DFT results

Crystal, Symmetry, Method, Result, lab value
MnCoSe2, P-4m2, r²SCAN+rVV10, phonon entropy at 50 K 22.0 J/(mol K); phonon entropy at 100 K 56.8 J/(mol K); phonon entropy at 200 K 112.0 J/(mol K); phonon entropy at 298 K 148.8 J/(mol K); phonon entropy at 600 K 216.4 J/(mol K); phonon entropy at 1000 K 266.8 J/(mol K), -
Hf5Si3, I4/mcm, r²SCAN, energy above the ground-state hull 79 meV per atom; cohesive energy 6.47 eV atom⁻¹; density of states at the Fermi level 0.95 per eV per atom; band-structure Sommerfeld coefficient γ_band 17.92 mJ/(mol K²); crystal density 11.11 g/cc; ΔHf (incl. SOC) -0.748 eV atom⁻¹, "Hf5Si3 (D8_8, P63/mcm): density 10.8 g/cm³ (possibly stabilised by C, N, O or B impurities, X-ray density); Hf5Si3 (P63/mcm): formation enthalpy -559 kJ/mol (298 K)"
PdCsF6, R-3m, r²SCAN, energy above the ground-state hull 8 meV per atom; cohesive energy 3.05 eV atom⁻¹; density of states at the Fermi level 0.96 per eV per atom; band-structure Sommerfeld coefficient γ_band 18.08 mJ/(mol K²); crystal density 4.08 g/cc, -
SnGaAu, F-43m, r²SCAN, lowest zone-centre optic mode frequency (negative when imaginary) 115.2 cm-1; isotropically averaged linear thermal expansion coefficient (TEC) at room temperature 16.27 ppm/°C; overall Grueneisen parameter (T = 300 K) 2.081; Cp at room temperature 76.08 J/(mol K); S(298.15 K) 139.77 J/(mol K), -